1. VRhIrZn (F-43m): r2SCAN N(E_F) with SOC 0.87 per eV per atom, atomization energy per atom with SOC 4.89 eV atom⁻¹
2. MgIrZn2 (Fm-3m): r2SCAN N(E_F) with SOC 0.37 per eV per atom, atomization energy per atom with SOC 3.05 eV atom⁻¹
3. Ga2HfPd7 (I4/mmm, No. 139): r2SCAN N(E_F) with SOC 0.35 per eV per atom
4. BaBi12Rh4 (Im-3, No. 204): r2SCAN+rVV10 N(E_F) with SOC 0.58 per eV per atom
5. FeNiIr4Ga2 (P4/mmm): r2SCAN N(E_F) with SOC 0.60 per eV per atom
6. Sr3Ce2UN6 (C2/m): r2SCAN N(E_F) with SOC 0.66 per eV per atom
7. Ca3Au5Ga6 (Pmmn): r2SCAN N(E_F) with SOC 0.35 per eV per atom
8. Ac2Cl2Se (R-3m, No. 166): r2SCAN+rVV10 N(E_F) with SOC 0.38 per eV per atom
9. Au3Sb4Sr2Zn (P-4m2, No. 115): r2SCAN+rVV10 N(E_F) with SOC 0.21 per eV per atom
10. Tl5SbSe6 (C2/m): r2SCAN+rVV10 N(E_F) with SOC 0.19 per eV per atom
11. Ga3Ir2Mg2 (C2/m, No. 12): r2SCAN N(E_F) with SOC 0.34 per eV per atom
12. InIrMgNi (F-43m, No. 216): r2SCAN N(E_F) with SOC 0.37 per eV per atom
13. Pd3InBi2 (Cmcm): r2SCAN N(E_F) with SOC 0.45 per eV per atom
14. TaNi14In (P4/mmm): r2SCAN N(E_F) with SOC 1.00 per eV per atom
15. Ca4PtSn3 (Pmm2, No. 25): r2SCAN N(E_F) with SOC 0.54 per eV per atom
16. NiIn2SnTe (P4/mmm): r2SCAN+rVV10 N(E_F) with SOC 0.22 per eV per atom
17. Hf2Zn9Zr (R-3m, No. 166): r2SCAN N(E_F) with SOC 0.49 per eV per atom, atomization energy per atom with SOC 2.84 eV atom⁻¹
18. Au3Pd4Ti2 (C2/m, No. 12): r2SCAN N(E_F) with SOC 0.53 per eV per atom
19. Ca2Ga3GePt4 (P-4m2, No. 115): r2SCAN N(E_F) with SOC 0.46 per eV per atom
20. GePt5Y (P4/mmm, No. 123): r2SCAN N(E_F) with SOC 0.26 per eV per atom
21. PbTe3 (Im-3m, No. 229): r2SCAN+rVV10 N(E_F) with SOC 0.43 per eV per atom
22. CdF6HgLi (P312, No. 149): r2SCAN N(E_F) with SOC 0.19 per eV per atom
23. Au4Sc3Zr (R-3m, No. 166): r2SCAN N(E_F) with SOC 0.84 per eV per atom
24. CeNa3Pa2Te6 (C2/m, No. 12): r2SCAN+rVV10 N(E_F) with SOC 0.83 per eV per atom